{"compound": "CdZn2O3", "space_group": "No. 9", "method": "r2SCAN+SOC", "remark": "The undoped crystal's own electrons and holes change the coefficient by 10 μV/K or more up to 10¹⁸ per cm³ at 600 K and up to 10¹⁹ at 900 K, and the second set's often at heavier doping and lower temperature too. Those values, of which some even have their sign reversed, hang on the gap, and on giving electrons and holes the same relaxation time. r2SCAN usually makes a gap too narrow. HSE06 gives these bands a gap of 1.72 eV", "300 K conductivity-to-relaxation-time ratio (undoped) [×10¹⁸ per Ω m s]": 4.7e-05, "600 K conductivity-to-relaxation-time ratio (undoped) [×10¹⁸ per Ω m s]": 0.032, "900 K conductivity-to-relaxation-time ratio (undoped) [×10¹⁸ per Ω m s]": 0.35}
{"compound": "HfCoNiGa", "space_group": "F-43m", "method": "r²SCAN", "magnetization [T]": 0.42, "spin polarisation at the Fermi level [%]": 63}
{"compound": "CaVSeO6", "space_group": "No. 163", "method": "r2SCAN shifted to the HSE06 gap", "absorption threshold for vertical transitions at α = 1 μm⁻¹ [eV]": 2.83, "computed optical absorption onset relative to Eg [eV]": 0.01, "absorption threshold for vertical transitions at α = 10 μm⁻¹ [eV]": 3.08, "optical absorption coefficient for vertical transitions at a wavelength of 589 nm [per μm]": 0.00, "ideal solar cell efficiency for a 0.5 μm thick absorber with direct absorption only [%]": 6.5}
{"compound": "glassy La18.2Hf7.3Y5.8Ta5.1O63.5", "method": "r2SCAN+rVV10", "remark": "a learned potential made the glass; this method failed its lab check; its conductivities tend to be low", "Allen–Feldman thermal conductivity κAF at T = 100 K [W m⁻¹ K⁻¹]": 0.414, "Allen–Feldman thermal conductivity κAF at T = 150 K [W m⁻¹ K⁻¹]": 0.547, "Allen–Feldman thermal conductivity κAF at T = 200 K [W m⁻¹ K⁻¹]": 0.640, "Allen–Feldman thermal conductivity κAF at T = 250 K [W m⁻¹ K⁻¹]": 0.703, "Allen–Feldman thermal conductivity κAF at T = 400 K [W m⁻¹ K⁻¹]": 0.798, "Allen–Feldman thermal conductivity κAF at T = 500 K [W m⁻¹ K⁻¹]": 0.826}
{"compound": "K3HgZn2F9", "space_group": "No. 164", "method": "r2SCAN shifted to the HSE06 gap", "absorption threshold for vertical transitions at α = 1 μm⁻¹ [eV]": 5.27, "computed optical absorption onset relative to Eg [eV]": 1.04, "absorption threshold for vertical transitions at α = 10 μm⁻¹ [eV]": 6.39, "optical absorption coefficient for vertical transitions at a wavelength of 589 nm [per μm]": 0.00, "ideal solar cell efficiency for a 0.5 μm thick absorber with direct absorption only [%]": 0.0}
{"compound": "In2SnS", "space_group": "I-42d", "system": "+0.75% uniaxial strain along [110]", "method": "GGA-PBEsol", "strain-induced change in total energy [meV atom⁻¹]": 0.250, "uniaxial stress σ (positive in tension) [GPa]": 0.352}
{"compound": "ScHfAu2", "space_group": "P4/mmm", "method": "r²SCAN", "absorptive part of the interband relative permittivity at 3 eV": 7.0, "absorptive part of the interband relative permittivity at 5 eV": 8.3}
{"compound": "Pt4Cu4Au5", "space_group": "I4/m", "method": "r²SCAN", "Cu-site Vzz [×10²¹ V/m²]": -0.87, "ηQ(Cu)": 0.28, "Cu quadrupolar coupling magnitude [MHz]": 4.61, "frequency of the uppermost Cu NQR line [MHz]": 2.33}
{"compound": "Pd8CuGe2", "space_group": "No. 71", "method": "r²SCAN", "palladium 4d occupation number per atom": 9.3, "EF-referenced center of mass of the occupied Pd 4d partial DOS [eV]": -2.82, "copper 3d occupation number per atom": 9.8, "EF-referenced center of mass of the occupied Cu 3d partial DOS [eV]": -2.06, "germanium 4s occupation number per atom": 1.4, "EF-referenced center of mass of the occupied Ge 4s partial DOS [eV]": -9.41}
{"compound": "RhTeBr", "space_group": "No. 156", "system": "ultrathin sheet, layer count 3", "method": "r2SCAN+D3(BJ)", "cleaving energy [J/m2]": 0.4}
{"compound": "Pb2SbBr(10-14)", "space_group": "No. 166", "method": "r²SCAN", "surface formation energy [J/m2]": 0.2}
{"compound": "Ce3CuSiS7", "space_group": "P63", "method": "r²SCAN", "electron effective mass in the ab plane [m_e]": 19, "electron effective mass along the c axis [m_e]": 8.9}
{"compound": "ScHfFe4", "space_group": "No. 216", "method": "r²SCAN", "magnetization [T]": 0.94, "spin polarisation at the Fermi level [%]": -1}
{"compound": "CrIr3", "space_group": "No. 221", "method": "optB86b-vdW", "net spin moment [μB/atom]": 0.3}
{"compound": "K2InGaBr4", "space_group": "No. 10", "method": "r2SCAN+rVV10", "In-site Vzz [×10²¹ V/m²]": -0.37, "ηQ(In)": 0.09, "In quadrupolar coupling magnitude [MHz]": 6.95, "frequency of the uppermost In NQR line [MHz]": 1.16, "Ga-site Vzz [×10²¹ V/m²]": 0.122, "ηQ(Ga)": 0.08}
{"compound": "GdPdP", "space_group": "No. 194", "method": "r²SCAN", "optical reflectivity R at 450 nm [%]": 38, "optical reflectivity R at 550 nm [%]": 44, "optical reflectivity R at 633 nm [%]": 51, "optical reflectivity R at 650 nm [%]": 51}
{"compound": "Ag2CoAlF7", "space_group": "No. 15", "method": "r2SCAN+U", "elastic shear modulus [GPa]": 28, "tensile modulus [GPa]": 75}
{"compound": "Ca4TiN4", "space_group": "No. 2", "system": "at T = 600 K", "method": "r²SCAN", "κ_lat [W m⁻¹ K⁻¹]": 2.6, "monoisotopic lattice thermal conductivity [W m⁻¹ K⁻¹]": 2.6, "lattice thermal conductivity at a grain size of 100 nm [W m⁻¹ K⁻¹]": 2.3, "thermal diffusivity due to phonons [mm²/s]": 1.1, "CV [MJ/(m³ K)]": 2.49, "heat-capacity-weighted anharmonic phonon linewidth as a percentage of frequency": 4.4}
{"compound": "MgZr2Ag", "space_group": "P4/mmm", "method": "r²SCAN", "net spin moment [μB/atom]": 0.0}
{"compound": "MgIrPtIn", "space_group": "F-43m", "method": "r²SCAN", "iridium 5d occupation number per atom": 8.4, "EF-referenced center of mass of the occupied Ir 5d partial DOS [eV]": -2.61, "platinum 5d occupation number per atom": 9.2, "EF-referenced center of mass of the occupied Pt 5d partial DOS [eV]": -3.75, "indium 5s occupation number per atom": 1.2, "EF-referenced center of mass of the occupied In 5s partial DOS [eV]": -7.22}
{"compound": "α2-Ti3Al(0001)/cubic BAs(111)B junction, fit 2", "method": "r2SCAN+rVV10", "remark": "this method failed a lab check: work of separation", "ideal work of separation [J/m2]": 3.51}
{"compound": "KIrSe2", "space_group": "R3m", "method": "revPBE0", "computed lowest direct band-gap energy E_dir [eV]": 2.839}
{"compound": "GdTa3O9", "space_group": "P21/m", "system": "temperature: 300", "method": "r2SCAN+U", "Γ_4ph/Γ_total of heat-carrying phonons at 300 K (r2SCAN+U, BTE) [%]": 4.0, "MFP above which phonons contribute half of κL at 300 K from the Boltzmann transport equation with r²SCAN+U [nm]": 38.1}
{"compound": "SrAgAs", "space_group": "No. 194", "method": "r²SCAN", "energy above the hull (EAH) [meV atom⁻¹]": 0.0, "E_coh per atom [eV per atom]": 3.43, "crystal density [g/cm^3]": 6.01}